Computed values

monoclinic ZnCu2GeTeS3 (space group Cm) by DFT (r2SCAN) → lattice thermal conductivity κ_a at 300 K from r2SCAN BTE calculations 7.34 W m-1 K-1, phonon thermal conductivity along b at 300 K from r²SCAN Boltzmann transport calculations 5.88 W m-1 K-1, lattice contribution to the c-axis thermal conductivity at 300 K from Boltzmann transport theory at the r2SCAN level 6.63 W m-1 K-1, r2SCAN BTE mean free path Λ_50 at 50% thermal conductivity accumulation at 300 K 133.6 nm, isotopically pure average lattice thermal conductivity at 300 K (r2SCAN, BTE) 6.62 W m-1 K-1, proportion of heat-carrying phonon scattering due to four-phonon interactions in an r2SCAN BTE calculation at 300 K 12.5 %
monoclinic CrV11B8 (space group P2/m) by DFT (r2SCAN) → reflectivity for light of wavelength 450 nm 52 %, reflectivity for light of wavelength 550 nm 52 %, reflectivity for light of wavelength 633 nm 55 %, reflectivity for light of wavelength 650 nm 55 %
orthorhombic HfScCuS4 (space group Imma) by HSE06 with spin–orbit coupling → intrinsic conductivity normalised by the relaxation time τ at 600 K 0.00066 ×10¹⁸ per Ω m s, intrinsic conductivity normalised by the relaxation time τ at 900 K 0.023 ×10¹⁸ per Ω m s
tetragonal RuMnZrHf (space group P4mm) by DFT (r2SCAN) → unscreened Drude plasma frequency ħω_p 4.67 eV, minimum unscreened plasma energy over polarizations 4.61 eV, position of the lowest plasmon resonance 16.17 eV, percentage of solar radiation absorbed by an opaque slab 44 %, visible light transmittance of a 10 nm film 25 %, width of the hyperbolic region 0.00 eV
PbAt2 (space group P63mc), sheet, 1 layer by r²SCAN+rVV10 → cleavage energy E_cl 0.21 J/m^2
trigonal ErTb2N3 (space group P-3m1) by DFT (r2SCAN) (remark: 4f levels left out) → E above hull 5 meV atom⁻¹, D_calc 9.98 g cm⁻³
triclinic WNa2CsBr8 (space group P-1) by r²SCAN+U+rVV10 shifted to the HSE06 gap → calculated absorption onset energy minus bandgap 0.20 eV, direct-transition absorption onset at α = 10 × 10⁴ cm⁻¹ 1.64 eV, direct optical absorption coefficient α at λ = 589 nm 10 per μm, ideal solar cell efficiency for a 0.5 μm thick absorber with direct absorption only 27.5 %
tetragonal Cs5BrCl4 (space group I4/m) by r²SCAN+rVV10 → V_zz(Br) -0.88 ×10²¹ V/m², asymmetry parameter of the electric field gradient at Br 0.00, absolute value of eQV_zz/h at the bromine nucleus 6.55 MHz, highest-frequency Br NQR line 3.28 MHz, V_zz(Cl) -0.23 ×10²¹ V/m², asymmetry parameter of the electric field gradient at Cl 0.12